{"compound": "Y8SiAs3Te4", "space_group": "R-3m", "method": "r2SCAN+rVV10", "energy above the ground-state hull [meV per atom]": 0.0, "cohesive energy per atom [eV/atom]": 5.35, "DOS at the Fermi level [per eV per atom]": 0.34, "bare Sommerfeld coefficient [mJ/(mol K²)]": 13.0, "mass per unit volume [g cm⁻³]": 5.72, "heat of formation with spin-orbit effects included [eV/atom]": -1.671}
{"compound": "Ta2MoFe intermetallic", "space_group": "Fm-3m", "method": "PBEsol+DMFT", "Sommerfeld constant [mJ/(mol K²)]": 5.196}
{"compound": "YNiP", "space_group": "P63/mmc", "method": "r2SCAN", "50 K vibrational entropy [J/(mol K)]": 5.1, "100 K vibrational entropy [J/(mol K)]": 24.0, "200 K vibrational entropy [J/(mol K)]": 60.0, "298 K vibrational entropy [J/(mol K)]": 86.1, "600 K vibrational entropy [J/(mol K)]": 135.9, "1000 K vibrational entropy [J/(mol K)]": 173.4}
{"compound": "amorphous SiO2-GeO2-Al2O3-B2O3 (33.1 mol% GeO2, 7.4 mol% Al2O3 and 6.9 mol% B2O3, balance SiO2)", "method": "r2SCAN+rVV10", "remark": "a learned potential made the glass", "S_vib(300 K) [k_B per atom]": 1.90, "zero-point energy per atom [meV per atom]": 97.9}
{"compound": "TiTa8", "space_group": "I4/mmm", "method": "r2SCAN", "energy above the ground-state hull [meV per atom]": 38, "cohesive energy per atom [eV/atom]": 7.56, "DOS at the Fermi level [per eV per atom]": 1.42, "bare Sommerfeld coefficient [mJ/(mol K²)]": 30.06, "mass per unit volume [g cm⁻³]": 15.38, "heat of formation with spin-orbit effects included [eV/atom]": 0.025}
{"compound": "Y3Au4Zn2 intermetallic", "space_group": "Amm2", "method": "r2SCAN", "energy above the ground-state hull [meV per atom]": 9, "cohesive energy per atom [eV/atom]": 4.02, "DOS at the Fermi level [per eV per atom]": 0.58, "bare Sommerfeld coefficient [mJ/(mol K²)]": 12.42, "mass per unit volume [g cm⁻³]": 10.51, "heat of formation with spin-orbit effects included [eV/atom]": -0.827}
{"compound": "Y3Rh2Ga4", "space_group": "C2/m", "method": "r2SCAN", "energy above the ground-state hull [meV per atom]": 52, "cohesive energy per atom [eV/atom]": 4.68, "DOS at the Fermi level [per eV per atom]": 0.58, "bare Sommerfeld coefficient [mJ/(mol K²)]": 12.33, "mass per unit volume [g cm⁻³]": 6.99}
{"compound": "SrAuAl", "space_group": "P4/nmm", "method": "r2SCAN", "energy above the ground-state hull [meV per atom]": 18, "cohesive energy per atom [eV/atom]": 3.60, "DOS at the Fermi level [per eV per atom]": 0.52, "bare Sommerfeld coefficient [mJ/(mol K²)]": 3.69, "mass per unit volume [g cm⁻³]": 6.99, "heat of formation with spin-orbit effects included [eV/atom]": -0.692}
{"compound": "Fe2NiB", "space_group": "I-4", "method": "PBEsol+DMFT", "Sommerfeld constant [mJ/(mol K²)]": 66.12}
{"compound": "amorphous Si–B (60 at.% Si and 40 at.% B, 1.956 g/cm3)", "method": "r2SCAN+rVV10", "remark": "a learned potential made the glass", "S_vib(300 K) [k_B per atom]": 2.02, "zero-point energy per atom [meV per atom]": 75.5}
{"compound": "L12 Co3Ti", "space_group": "Pm-3m", "system": "-1.5% (001) biaxial strain", "method": "PBEsol+DMFT", "Sommerfeld constant [mJ/(mol K²)]": 22.872}
{"compound": "magnesium manganese phosphide (MgMn5P3)", "space_group": "Cmcm", "method": "r2SCAN", "energy above the ground-state hull [meV per atom]": 163, "cohesive energy per atom [eV/atom]": 3.53, "DOS at the Fermi level [per eV per atom]": 0.29, "bare Sommerfeld coefficient [mJ/(mol K²)]": 6.21, "mass per unit volume [g cm⁻³]": 4.72}